Simulation summary

According to r²SCAN, CaMg$_{2}$Al$_{20}$ (Cmcm) has a unit cell volume (92 atoms) of 1604 Å³. At the r²SCAN level, V4CH3 (R-3m) shows a unit cell volume (hexagonal axes) of 192.2 Å³, a number of atoms in the cell of 24 and a volume per atom of 8.010 Å³. According to MS2, CsScSSe (R3m) has a unit cell volume (hexagonal axes, Z = 3) of 330.0 Å³ and a volume per atom of 27.50 Å³. According to GGA-PBEsol, Cd$_{2}$HgF$_{6}$ (P$\bar{3}$m1) has a unit cell volume of 120.4 Å³ and a number of atoms in the cell of 9. According to r²SCAN, Sr$_{2}$Pd$_{3}$Si$_{2}$ (C2/m) has a unit cell volume (Z = 2) of 297.1 Å³. According to GGA-PBE, Ni$_{6}$Co$_{3}$S$_{8}$ (R$\bar{3}$m) has a unit cell volume (hexagonal axes, Z = 3) of 740.5 Å³ and a volume per atom of 14.52 Å³. According to r2SCAN+U, SrCu$_{2}$PdO$_{4}$ (Ama2) has a unit cell volume (Z = 4) of 376.3 Å³. At the GGA-PBE level, NaCl-type rubidium chloride shows a unit cell volume (8 atoms) of 300.6 Å³ and a volume per atom of 37.58 Å³. According to r²SCAN, CaZnAl (P$\bar{6}$2m) has a unit cell volume of 190.6 Å³, a number of formula units Z of 3 and a volume per atom of 21.18 Å³. According to r²SCAN, Y$_{2}$Zn$_{3}$Ga$_{2}$ (C2/m) has a unit cell volume of 266.0 Å³, a number of atoms in the cell of 14 and a volume per atom of 19.00 Å³. At the r²SCAN level, CoNi$_{3}$B$_{4}$ (Cm) shows a unit cell volume of 125.2 Å³ and a number of formula units Z of 2. At the DFT-LDA level, K2Mg2AsSb (P4mm) shows a unit cell volume (6 atoms) of 164.8 Å³ and a volume per atom of 27.47 Å³. At the GGA-PBEsol level, Mo$_{2}$Ti$_{3}$Hf$_{2}$N$_{7}$ (R3m) shows a unit cell volume (hexagonal axes, Z = 3) of 422.1 Å³. At the HSE level, In$_{2}$ZnGeN$_{4}$ (I$\bar{4}$) shows a unit cell volume of 212.3 Å³ and a number of atoms in the cell of 16. At the PET-OMAD-S (machine-learned potential) level, ZrRu$_{2}$Si$_{2}$ (I4/mmm) shows a unit cell volume of 152.5 Å³ and a number of formula units Z of 2. According to SCAN, sulvanite Cu$_{3}$VS$_{4}$ (P$\bar{4}$3m) has a unit cell volume of 153.6 Å³, a number of atoms in the cell of 8 and a volume per atom of 19.20 Å³.